DFT results

Compound; Space group; Theory; Result
trigonal Zn₄CdMgSe₆; #156; WC; cell volume V (Z = 1) 293.9 Å³
tetragonal Na₂CsSbSe₄; #121; r²SCAN; "cell volume V 543.1 Å³; number of formula units Z 2"
tetragonal ScRbO₂; #122; r2SCAN+D3(BJ); "cell volume V (Z = 4) 298.9 Å³; volume per atom 18.68 Å³"
Mn2FeSn; F-43m; HSE03; "cell volume V 272.6 Å³; number of formula units Z 4"
CsLi2AsBr6; R-3; GGA-PBEsol; "cell volume V (hexagonal axes) 990.5 Å³; number of atoms in the cell 30"
monoclinic NbBa₂Li₃N₄; #15; GGA-PBEsol; "cell volume V 596.8 Å³; number of formula units Z 4"
trigonal PbSi₄C; #156; r2SCAN+rVV10; cell volume V (Z = 2) 222.4 Å³
Al4GaN5; R3m; GGA-PBEsol; "cell volume V (hexagonal axes) 319.8 Å³; number of formula units Z 3"
Cs3K9Zn2Se8; Cm; PET-OMat-S (machine-learned potential); "cell volume V (44 atoms) 1568 Å³; volume per atom 35.64 Å³"
triclinic Sn₂ZnBeSb₃P; #1; r²SCAN; "cell volume V 219.3 Å³; number of formula units Z 1; volume per atom 27.41 Å³"
rhombohedral InY₃O₆; #148; PBE0; "cell volume V (hexagonal axes) 863.4 Å³; number of formula units Z 6"
tetragonal Co₂ScB₂; #139; r²SCAN; "cell volume V 101.0 Å³; number of atoms in the cell 10; volume per atom 10.10 Å³"
rhombohedral PuCe₆O₁₂; #148; r²SCAN; "cell volume V (hexagonal axes, 57 atoms) 885.2 Å³; volume per atom 15.53 Å³"
cubic ZnY₂Mg; #225; optB86b-vdW; cell volume V (16 atoms) 388.0 Å³
tetragonal Ag₂RbPSe₄; #121; r2SCAN+rVV10; "cell volume V 416.3 Å³; number of formula units Z 2; volume per atom 26.02 Å³"
orthorhombic Sc₄CaSrO₈; #38; r²SCAN; cell volume V (28 atoms) 344.5 Å³